formula & space group & theory & result \\
\hline
Cu3Al5 & Pmm2 & DFT-r2SCAN & volume of the conventional unit cell 111.7 Å³; number of formula units Z 1; volume per atom 13.96 Å³ \\
In6Li4Se11 & C2, no. 5 & r2SCAN+rVV10 & volume of the conventional unit cell (Z = 2) 1117 Å³ \\
W2BiCuO8 & P1, no. 1 & DFT-r2SCAN & unit cell volume (Z = 1) 159.8 Å³; volume per atom 13.32 Å³ \\
InAl3Mg2S8 & R-3m, no. 166 & RPBE & conventional cell volume (hexagonal axes) 874.4 Å³; number of formula units Z 3 \\
Zn3CdSe3Te & R3m, no. 160 & DFT-HSE06 & unit cell volume (hexagonal axes) 623.6 Å³; number of atoms in the cell 24 \\
CoUP2 & I4/mmm, no. 139 & PET-OMat-S (machine-learned potential) & cell volume V (16 atoms) 247.7 Å³ \\
V13O14 & P-1, no. 2 & DFT-r2SCAN & volume of the conventional unit cell 269.7 Å³; number of formula units Z 1 \\
Ga8SbAs7 & R3m, no. 160 & DFT-r2SCAN & unit-cell volume (hexagonal axes) 1129 Å³; number of formula units Z 3 \\
SnZnAl & P63mc, no. 186 & DFT (LDA) & conventional cell volume (6 atoms) 121.4 Å³; volume per atom 20.23 Å³ \\
Nb7Ta2 & C2/m, no. 12 & DFT-PBEsol & cell volume 316.0 Å³; number of atoms in the cell 18 \\
thenardite-type silver sulphate & - & r2SCAN+D3 & cell volume 752.6 Å³; number of formula units Z 8 \\
AlZnFe2 & P4/mmm, no. 123 & DFT-r2SCAN & volume of the unit cell 50.78 Å³; number of formula units Z 1 \\